1. CrN (space group P6_3/mmc): DFT (r2SCAN) unit-cell volume 64.22 Å³, number of atoms in the cell 8, volume per atom 8.027 Å³
2. CoFe (space group P4/mmm): OFR2 unit-cell volume 66.06 Å³, number of formula units Z 3, volume per atom 11.01 Å³
3. Sc9ZnN10 (space group R3m): DFT (r2SCAN) unit-cell volume (hexagonal axes, Z = 3) 688.2 Å³, volume per atom 11.47 Å³
4. MoWTe4 (space group Cm): PBE+D3(BJ) unit-cell volume 292.3 Å³, number of atoms in the cell 12, volume per atom 24.36 Å³
5. ZrSrSb (space group I4/mmm): TM unit-cell volume 347.0 Å³, number of atoms in the cell 12, volume per atom 28.92 Å³
6. Sn2ZrPb3O9 (space group Pmm2): vdW-DF-cx unit-cell volume 214.5 Å³, number of atoms in the cell 15
7. SnGaZn2Ba (space group I4mm): SevenNet-0 (machine-learned potential) (remark: doubtful: it relaxed to a cell whose proportions differ from the given one's by over 8%) unit-cell volume (10 atoms) 244.6 Å³, volume per atom 24.46 Å³
8. Tl6SCl4 (space group P4/mnc): r2SCAN+rVV10 unit-cell volume (22 atoms) 632.9 Å³, volume per atom 28.77 Å³
9. V2Si (space group Pnma): DFT-PBEsol unit-cell volume (12 atoms) 155.5 Å³
10. InAu2Pd (space group Fm-3m): optB86b-vdW unit-cell volume 281.5 Å³, number of atoms in the cell 16, volume per atom 17.60 Å³
11. NiCoMo2 (space group Pmm2): PET-OMat-S (machine-learned potential) unit-cell volume 51.94 Å³, number of atoms in the cell 4
12. AlNaCs2Cl6 (space group Fm-3m): r2SCAN+U unit-cell volume 1089 Å³, number of formula units Z 4